Computed values

LDA run on KTlBr2 in P-3m1 finished: unit cell volume = 131.9 Å³, number of formula units Z = 1
rev-vdW-DF2 run on Ag3Cu in Pm-3m finished: unit cell volume (Z = 1) = 63.55 Å³
SCAN run on SrMg5N2Sb2 in I4/mmm finished: volume of the unit cell (Z = 2) = 364.5 Å³
r²SCAN run on CrSi2 in I4/mmm finished: conventional cell volume (Z = 2) = 69.66 Å³, volume per atom = 11.61 Å³
SevenNet-l3i5 (machine-learned potential) run on In3TePS in P3m1 finished: unit cell volume = 146.3 Å³, number of atoms in the cell = 6, volume per atom = 24.39 Å³
PBEsol run on CsTlK2S2 in Pmn21 finished: volume of the conventional unit cell (12 atoms) = 379.5 Å³, volume per atom = 31.63 Å³
r²SCAN+rVV10 run on Zr2NS in P-3m1 finished: conventional cell volume = 59.28 Å³, number of formula units Z = 1
PBEsol run on WTi2SiC4 in P3m1 finished: volume of the unit cell = 97.31 Å³, number of atoms in the cell = 8, volume per atom = 12.16 Å³
PBE run on alpha-CsPbI3 in Pm-3m finished: cell volume (5 atoms) = 262.8 Å³
TPSS run on BaY3Pd in Pm-3m finished: unit-cell volume = 174.8 Å³, number of atoms in the cell = 5
PBE0 run on CaCl2 in Fm-3m finished: unit cell volume = 303.0 Å³, number of formula units Z = 4, volume per atom = 25.25 Å³
PET-OMat-S (machine-learned potential) run on Mg3ZnSeTe3 in Cm finished: conventional cell volume = 502.1 Å³, number of atoms in the cell = 16